compound; space group; system; functional; remark; result
LiNi intermetallic; #187; double counting: fixed, bands: pbesol, kelvin: 600; PBEsol+DMFT at 600 K with a fixed double counting; -; magnetic ions' share of the states at the poorer edge of the gap by DMFT, taken as 0 if there is no gap or a wide band sets it 0.00 %
Nb2Co2GaSb (niobium cobalt gallium antimonide); #122; -; r2SCAN + SOC; The undoped crystal's own electrons and holes change the coefficient by 10 μV/K or more up to 10¹⁹ per cm³ at 900 K, and the second set's often at heavier doping and lower temperature too. Those values hang on the gap, and on giving electrons and holes the same relaxation time. HSE06 gives these bands a gap of 1.22 eV; "undoped Seebeck coefficient (600 K) 20 μV/K; undoped Seebeck coefficient (900 K) -73 μV/K"
LiSc2I6 (lithium scandium iodide); #2; -; r2SCAN+rVV10; -; sizes of spin moments (with spin-orbit coupling, Sc) 0.34 μB
BaFeN3 (barium iron nitride); #12; (010) face, thickness t = 8.9 Å; DFT-HSE06; doubtful; work function 2.38 eV